Calculated properties

r2SCAN meta-GGA predicts that Mn5Al2B2 in Cmce has a (ρλ)_max (worst transport axis) of 51.5 ×10⁻¹⁶ Ω m².
r2SCAN meta-GGA gives orthorhombic intermetallic Fe2RhPd2Pt in No. 26 a (ρλ)_max (worst transport axis) of 20.8 ×10⁻¹⁶ Ω m² and a spin polarisation of the current of 76 %.
r2SCAN meta-GGA gives Fe2CoAl in Pmmm a (ρλ)_max (worst transport axis) of 9.79 ×10⁻¹⁶ Ω m² and a spin polarisation of the current of 50 %.
r2SCAN meta-GGA predicts that monoclinic intermetallic SrMg2Sn4 in No. 15 has a (ρλ)_max (worst transport axis) of 38.9 ×10⁻¹⁶ Ω m².
r2SCAN meta-GGA predicts that orthorhombic Y2IrP (yttrium iridium phosphide) in No. 38 has a (ρλ)_max (worst transport axis) of 112 ×10⁻¹⁶ Ω m².
r2SCAN meta-GGA predicts that tetragonal intermetallic Hf2IrCu in No. 123 has a (ρλ)_max (worst transport axis) of 13.6 ×10⁻¹⁶ Ω m².
r2SCAN meta-GGA gives tetragonal MgPdAs (magnesium palladium arsenide) in No. 129 a (ρλ)_max (worst transport axis) of 14.6 ×10⁻¹⁶ Ω m².
r2SCAN meta-GGA gives orthorhombic intermetallic TaNb12Al3 in No. 47 a (ρλ)_max (worst transport axis) of 15.2 ×10⁻¹⁶ Ω m².
r2SCAN meta-GGA gives monoclinic Ca2PdAs2 (calcium palladium arsenide) in No. 12 a (ρλ)_max (worst transport axis) of 81.3 ×10⁻¹⁶ Ω m².
r2SCAN meta-GGA predicts that HfNiZn11 in C2/m has a (ρλ)_max (worst transport axis) of 18.3 ×10⁻¹⁶ Ω m².
r2SCAN meta-GGA predicts that ZrSn3 in Cmcm has a (ρλ)_max (worst transport axis) of 47.1 ×10⁻¹⁶ Ω m².
r2SCAN meta-GGA gives orthorhombic intermetallic Sr2Ir2In in No. 71 a (ρλ)_max (worst transport axis) of 40.5 ×10⁻¹⁶ Ω m².
r2SCAN meta-GGA predicts that La4Mg in R-3m has a (ρλ)_max (worst transport axis) of 16.6 ×10⁻¹⁶ Ω m².
r2SCAN+rVV10 gives tetragonal FeGeAsO in No. 129 a (ρλ)_max (worst transport axis) of 896 ×10⁻¹⁶ Ω m².
r2SCAN meta-GGA predicts that tetragonal Zr2TeSe in No. 99 has a (ρλ)_max (worst transport axis) of 164 ×10⁻¹⁶ Ω m².
r2SCAN meta-GGA gives tetragonal HfVSi (hafnium vanadium silicide) in No. 139 a (ρλ)_max (worst transport axis) of 27.3 ×10⁻¹⁶ Ω m².
r2SCAN meta-GGA predicts that monoclinic intermetallic Ba2PdCu2 in No. 12 has a (ρλ)_max (worst transport axis) of 38.2 ×10⁻¹⁶ Ω m².
r2SCAN meta-GGA predicts that orthorhombic intermetallic Mg5Ni6Sn in No. 65 has a (ρλ)_max (worst transport axis) of 12.1 ×10⁻¹⁶ Ω m² and a spin polarisation of the current of 49 %.
r2SCAN meta-GGA gives hexagonal MoCrGaC (molybdenum chromium gallium carbide) in No. 186 a (ρλ)_max (worst transport axis) of 135 ×10⁻¹⁶ Ω m².
r2SCAN meta-GGA predicts that tetragonal Pd5GaTe (palladium gallium telluride) in No. 123 has a (ρλ)_max (worst transport axis) of 20.1 ×10⁻¹⁶ Ω m².
r2SCAN meta-GGA predicts that orthorhombic YRh3Ge2 (yttrium rhodium germanide) in No. 74 has a (ρλ)_max (worst transport axis) of 88.4 ×10⁻¹⁶ Ω m².
r2SCAN meta-GGA predicts that rhombohedral intermetallic Nb7Pt in No. 166 has a (ρλ)_max (worst transport axis) of 11.4 ×10⁻¹⁶ Ω m².
r2SCAN meta-GGA predicts that hexagonal intermetallic Hf4Ga3 in No. 191 has a (ρλ)_max (worst transport axis) of 36.8 ×10⁻¹⁶ Ω m².
r2SCAN meta-GGA predicts that hexagonal GaCuPdMg3Y3 in No. 174 has a (ρλ)_max (worst transport axis) of 24.3 ×10⁻¹⁶ Ω m².